Calculated properties

r2SCAN meta-GGA gives BiRhLa (#189) a mean interband ε″ (800–2500 nm) of 22.
r2SCAN meta-GGA gives GaZn3TlO6 (#160) a formation energy per atom of -1.53 eV per atom.
r2SCAN meta-GGA predicts that Ga2AuMg6 (#71) has an ε_2^inter(3 eV) of 13 and an ε_2^inter(5 eV) of 3.0.
r²SCAN+rVV10 predicts that AgRhMg2Sb2 (#111) has a calculated band gap of 0.00 eV.
r²SCAN+U predicts that rhombohedral perovskite CrLaO3 (evaluated at temperature T = 300 K) has a phonon thermal conductivity (κ_ph) of 3.8 W m-1 K-1, a lattice contribution to thermal conductivity in the isotopically pure limit of 3.8 W m-1 K-1, a phonon thermal conductivity for a grain size of 100 nm of 3.4 W m-1 K-1, a lattice contribution to the thermal diffusivity of 1.4 mm²/s, an isochoric heat capacity Cv of 2.77 MJ/(m³ K) and a heat-capacity-weighted relative anharmonic linewidth (% of phonon frequency) of 2.7. In the lab, CrLaO3 (perovskite, Pnma) shows a thermal conductivity of 0.04 W/(cm K), or 4 W/(m K).
r²SCAN+rVV10 gives LiCsCl2 (#129) a valence-band hole effective mass within the ab plane of 0.83 m_0.
HSE12+SOC gives MoNbN (#129) a volume of 12.1 A^3/atom.
r2SCAN meta-GGA gives Zn2Lu (#74) an average Bader volume of Lu of 15.8 Å3 and an average Bader volume of Zn of 19.8 Å3.
r²SCAN+rVV10 gives GaAlTe2 (P-1) a bulk elastic modulus of 23 GPa.
r2SCAN meta-GGA predicts that Co2MnAs (#225) has a shear modulus of elasticity of 80 GPa and an E-modulus of 212 GPa.
r²SCAN+rVV10 with HSE06 band edges gives monolayer GaSe on Au(100) (remark: this method failed a lab check: a barrier's change between two contacts, against spectra) an electron Schottky barrier of 0.979 eV and a hole Schottky barrier of 2.01 eV.
r²SCAN shifted to the HSE06 gap predicts that CuDy2B8O16 (#14) has a RI at 589 nm (along c) of 1.62, a refractive index for 589 nm light polarised parallel to the a-axis of 1.70 and an index of refraction along b at a wavelength of 589 nm of 1.70.
r2SCAN meta-GGA predicts that PdSrSbO6 (#149) has a mean combined spin moment of each Pd atom and the polarization it induces of 1 μ_B.
r²SCAN+rVV10 gives Ba3As2P (#189) (evaluated at temperature T = 300 K) an intragrain lattice thermal conductivity along a for a grain size of 100 nm of 1.8 W m-1 K-1, a lattice thermal conductivity along the b axis within a single 100 nm grain of 1.8 W m-1 K-1 and a lattice thermal conductivity along the c axis within a single 100 nm grain of 1.9 W m-1 K-1.
HSE06 hybrid DFT gives interstitial sulfur (S_i) diffusion in wurtzite BeO (q=+2) a migration energy along [1 1 0] of 0.91 eV.
HSE06 hybrid DFT predicts that Ag2CdGeS4 (I-4) has a lowest ω_opt(Γ) (< 0 if imaginary) of 33.51 cm-1.
r2SCAN meta-GGA gives PdCoTa (#12) a V_zz at the Ta nucleus of 7.34 ×10²¹ V/m², an asymmetry parameter of the electric field gradient at Ta of 0.29, a magnitude of the Ta quadrupole coupling constant of 563 MHz, a max. NQR freq. (Ta) of 120 MHz, a V_zz at the Co nucleus of -0.57 ×10²¹ V/m² and an asymmetry parameter of the electric field gradient at Co of 0.22.
r2SCAN meta-GGA gives Hf2ZrNiPd3As4 (Pm) a shear modulus of elasticity of 58.0 GPa, an E-modulus of 152 GPa, a Poisson ratio of 0.31, a volumetric mass density of 9.65 g cm⁻³, an inverse volume compressibility of 136 GPa and a universal anisotropy index (5G_V/G_R + K_V/K_R − 6) of 0.19.
r²SCAN, of the electrons alone, at long wavelengths predicts that Sc2Zr5O13 (R3) has a birefringence δ of 0.009 and a refraction index of 2.208.
r2SCAN meta-GGA gives Sc4Rh3Al16 (P4/mmm) a ρ × λ (worst axis) of 38.6 ×10⁻¹⁶ Ω m².
r²SCAN+U gives CuCo3O4 (I4/mcm) a formation energy per atom of -1.10 eV per atom.
r2SCAN meta-GGA gives a neutral Al vacancy in Y3AuAl3Si2 (P31m) (54-atom cell) a D(E) averaged from about 0.4 eV below to about 0.4 eV above E_F of 0.406 states/eV per atom.
HLE16 gives the (110) surface of SrAuP (P213) (9.3 Å film) an E_vac − E_VBM of 3.26 eV.
DD-RSH-CAM gives K2NiF4-type Ca2GeO4 (#139) a calculated E_g^dir of 7.132 eV and a median ħω of optical transitions of 12.97 eV.